First-principles data

Formula	Theory	Remark	Result	observed
monoclinic HfO2(11-1)/Sr3SiO5(101) interface	r2SCAN+rVV10	-	interfacial work of separation 2.14 J/m2; shortest interatomic distance across the interface 1.99 Å; interface dipole 1.89 eV	-
Au(001) on BN(110) (zinc blende structure)	r2SCAN+rVV10	this method failed its lab check	interfacial work of separation 0.66 J/m2; Wad (capped at 2γ_metal) 0.66 J/m2; angle of contact 122 degrees	Au on BN (cubic): work of adhesion 0.189 J/m² (polycrystal, liquid metal, high pressure high temperature contact, from solidified droplets, wetting angle)
In(110)/Co2Al9(001) interface	r2SCAN+rVV10	-	interfacial work of separation 1.79 J/m2; shortest interatomic distance across the interface 2.53 Å; Φ(In) − Φ(Co2Al9) -0.224 eV	-
Pm-3m BaSnO3(100) on P21/c As2Se3(010)	r2SCAN+rVV10	-	interfacial work of separation 0.540 J/m2; shortest interatomic distance across the interface 2.75 Å; interface dipole 0.317 eV	-